| compound | space group | method | result |
|---|---|---|---|
| Ga₂CoMn | P4/mmm | DFT-r2SCAN | principal component of the electric field gradient at the manganese site 4.36 ×10²¹ V/m²; EFG asymmetry parameter η at the Mn site 0.00; modulus of the manganese nuclear quadrupole coupling e²Qq/h 34.8 MHz; max. NQR freq. (Mn) 10.4 MHz; principal component of the electric field gradient at the cobalt site 0.94 ×10²¹ V/m²; EFG asymmetry parameter η at the Co site 0.00 |
| In₂Mg | C2/m | DFT-r2SCAN | principal component of the electric field gradient at the magnesium site 0.43 ×10²¹ V/m²; EFG asymmetry parameter η at the Mg site 0.01; modulus of the magnesium nuclear quadrupole coupling e²Qq/h 2.08 MHz; max. NQR freq. (Mg) 0.624 MHz |
| ZnNi₃Ca₂P₄ | P4̄m2 | DFT-r2SCAN | principal component of the electric field gradient at the calcium site 0.84 ×10²¹ V/m²; EFG asymmetry parameter η at the Ca site 0.60; modulus of the calcium nuclear quadrupole coupling e²Qq/h 0.827 MHz; max. NQR freq. (Ca) 0.170 MHz; principal component of the electric field gradient at the zinc site -0.19 ×10²¹ V/m²; EFG asymmetry parameter η at the Zn site 0.00 |
| C12H12Br6N6Re | P-1 | r2SCAN+rVV10 | principal component of the electric field gradient at the rhenium site 8.69 ×10²¹ V/m²; EFG asymmetry parameter η at the Re site 0.17; modulus of the rhenium nuclear quadrupole coupling e²Qq/h 407 MHz; max. NQR freq. (Re) 122 MHz |
| MnPb₂SbO₈ | C2/m | DFT-r2SCAN | principal component of the electric field gradient at the lead site -6.19 ×10²¹ V/m²; EFG asymmetry parameter η at the Pb site 0.81; principal component of the electric field gradient at the manganese site 3.29 ×10²¹ V/m²; EFG asymmetry parameter η at the Mn site 0.64; modulus of the manganese nuclear quadrupole coupling e²Qq/h 26.2 MHz; max. NQR freq. (Mn) 7.37 MHz |